Simulation summary

Compound; Symmetry; Theory; Result
rhombohedral BaBiO3; R-3; AM05; cell volume V (hexagonal axes, Z = 6) 508.9 Å³
tetragonal Lu₃Sb₂Te₃; I4/mmm; r²SCAN+rVV10; "cell volume 455.5 Å³; number of formula units Z 2"
monoclinic Hg₂MnF₆; P2₁/c; r²SCAN+U+rVV10; "unit cell volume 242.8 Å³; number of atoms in the cell 18"
LiBaSF; P4/nmm; PET-MAD-S 1.6 (machine-learned potential); "conventional cell volume 159.0 Å³; number of formula units Z 2"
rhombohedral Cs₃SrIn₃I₈; R3̄m; r²SCAN+rVV10; "volume of the unit cell (hexagonal axes) 2282 Å³; number of atoms in the cell 45; volume per atom 50.72 Å³"
hexagonal Ti₃N; P6₃22; PET-OMat-S (machine-learned potential); "unit cell volume (8 atoms) 110.7 Å³; volume per atom 13.83 Å³"
tetragonal MgHfZn; P4/nmm; HISS+SOC; "volume of the conventional unit cell 116.9 Å³; number of formula units Z 2"
hexagonal Ti₃MoSn₂B₄; P6̄m2; GGA-PBE; "unit cell volume 258.2 Å³; number of formula units Z 2"